Simulation summary

[r²SCAN] Mg4IrGe (C2/c): NN Mg–Ir separation = 2.62 Å, NN Mg–Ge separation = 2.74 Å
[r²SCAN] ZnTi6Sb (P-6m2): shortest Ti–Ti distance = 2.86 Å, NN Ti–Zn separation = 2.87 Å, NN Ti–Sb separation = 2.88 Å
[r²SCAN] IrLa2SrBa (P4/mmm): NN La–Ir separation = 2.84 Å, NN Sr–Ir separation = 3.16 Å, NN Ba–Sr separation = 4.02 Å
[r2SCAN+rVV10] Pd3NbSe4 (P-43m): NN Nb–Se separation = 2.49 Å, NN Pd–Se separation = 2.50 Å